Calculated properties

Q: What does r2SCAN give for rhombohedral MnIn3Ca2S8 [R-3m]?
A: The volume of the unit cell (hexagonal axes, Z = 3) is 1010 Å³.

Q: What does PET-MAD-S 1.6 (machine-learned potential) give for orthorhombic Cd2Zn2Fr4Sb3As [Imm2]?
A: The volume of the unit cell is 927.9 Å³ and the number of formula units Z is 2.

Task: estimate the PET-OMat-S (machine-learned potential) result for orthorhombic GaAlCuY [Cmc2_1].
Answer: volume of the unit cell 288.0 Å³, number of atoms in the cell 16 and volume per atom 18.00 Å³

Task: estimate the PBEsol result for orthorhombic BiAgCs2 [Cmcm].
Answer: volume of the unit cell 674.0 Å³ and number of atoms in the cell 16

Q: What does PBEsol+U give for delafossite CuScO2 [R-3m]?
A: The volume of the unit cell (hexagonal axes) is 151.3 Å³, the number of atoms in the cell is 12 and the volume per atom is 12.61 Å³.

Q: What does PBEsol give for orthorhombic Cu2LaAsP [Cmcm]?
A: The volume of the unit cell (20 atoms) is 345.8 Å³.

Task: estimate the PBE result for orthorhombic Ba3P4 [Fdd2].
Answer: volume of the unit cell (Z = 8) 1723 Å³

Task: estimate the PBE result for orthorhombic Sc3CoC4H [Immm].
Answer: volume of the unit cell (Z = 2) 180.2 Å³

Q: What does MACE-MPA-0+D3(BJ) (machine-learned potential) give for orthorhombic CdSb [Pbca]?
A: The volume of the unit cell (16 atoms) is 460.5 Å³.

Q: What does r2SCAN+rVV10 give for orthorhombic CoIr [Fddd]?
A: The volume of the unit cell is 199.8 Å³ and the number of formula units Z is 8.

Q: What does MACE-MPA-0 (machine-learned potential) give for tetragonal Ni3Pt2Fe3 [P4mm]?
A: The volume of the unit cell is 102.0 Å³, the number of atoms in the cell is 8 and the volume per atom is 12.75 Å³.

Task: estimate the PBEsol result for rhombohedral GaNiCuBa [R3m].
Answer: volume of the unit cell (hexagonal axes) 254.8 Å³, number of formula units Z 3 and volume per atom 21.23 Å³

Q: What does vdW-DF-cx give for orthorhombic CrS2 [Fmm2]?
A: The volume of the unit cell (12 atoms) is 191.1 Å³ and the volume per atom is 15.92 Å³.

Q: What does r2SCAN give for monoclinic Nb2CrSe4 [C2/m]?
A: The volume of the unit cell (Z = 2) is 278.7 Å³ and the volume per atom is 19.91 Å³.

Task: estimate the PBEsol result for Sr2MgPb3 [Cm].
Answer: volume of the unit cell (12 atoms) 378.3 Å³

Q: What does r2SCAN+rVV10 give for tetragonal VTe [P4/nmm]?
A: The volume of the unit cell (Z = 2) is 101.8 Å³.

Q: What does r2SCAN give for trigonal MnLi2Se2Cl [P-3m1]?
A: The volume of the unit cell is 220.2 Å³ and the number of formula units Z is 2.

Q: What does MS1 give for tetragonal NbTa [P4/nmm]?
A: The volume of the unit cell (4 atoms) is 70.78 Å³.

Task: estimate the SevenNet-l3i5 (machine-learned potential) result for trigonal Ac2NOCl [P3m1].
Answer: volume of the unit cell 118.6 Å³ and number of atoms in the cell 5

Q: What does PET-OMat-S (machine-learned potential) give for monoclinic TiZrS4 [P2_1/m]?
A: The volume of the unit cell is 230.0 Å³ and the number of formula units Z is 2.

Task: estimate the r2SCAN+rVV10 result for rhombohedral Bi2SbTe5 [R-3m].
Answer: volume of the unit cell (hexagonal axes, Z = 6) 1613 Å³

Q: What does r2SCAN give for trigonal Nb3Sr2BaO9 [P-3m1]?
A: The volume of the unit cell is 200.6 Å³ and the number of atoms in the cell is 15.

Q: What does PBE0 give for Mg4Zn3HgAs4 [P1]?
A: The volume of the unit cell is 256.6 Å³ and the number of formula units Z is 1.

Task: estimate the PET-MAD-S 1.6+D3(BJ) (machine-learned potential) result for tetragonal Ac2SrS2H4 [I4/mmm].
Answer: volume of the unit cell 338.6 Å³, number of atoms in the cell 18 and volume per atom 18.81 Å³

Q: What does HSE03 give for hexagonal Zn2Ag [P6_3/mmc]?
A: The volume of the unit cell (Z = 4) is 188.3 Å³.

Q: What does PBE give for Ta3CrC2 [P63/mmc]?
A: The volume of the unit cell (12 atoms) is 152.6 Å³.

Task: estimate the PBEsol result for tetragonal As3O4I [P4/mmm].
Answer: volume of the unit cell 115.9 Å³ and number of atoms in the cell 8

Task: estimate the r2SCAN result for tetragonal Mo8Si15Sb [P4mm].
Answer: volume of the unit cell 330.2 Å³ and number of atoms in the cell 24

Q: What does PET-MAD-S 1.6 (machine-learned potential) give for orthorhombic CuRb2Po2 [Ibam]?
A: The volume of the unit cell (Z = 4) is 792.5 Å³.

Task: estimate the vdW-DF3-opt2 result for orthorhombic NiLuSi3 [Cmmm].
Answer: volume of the unit cell (Z = 4) 317.0 Å³

Task: estimate the EAM (force field) result for CuTa [Pm-3m].
Answer: volume of the unit cell 29.08 Å³, number of atoms in the cell 2 and volume per atom 14.54 Å³

Q: What does r2SCAN+rVV10 give for orthorhombic CaNaP [Pnma]?
A: The volume of the unit cell (12 atoms) is 292.1 Å³.